[r2SCAN meta-GGA] Sc-Fe-In compound Sc2Fe2In (C2/m, #12): principal EFG component V_zz at the In site = -1.42 ×10²¹ V/m², asymmetry parameter η of the In EFG tensor = 0.67, modulus of the indium nuclear quadrupole coupling e²Qq/h = 26.5 MHz, max. NQR freq. (In) = 4.25 MHz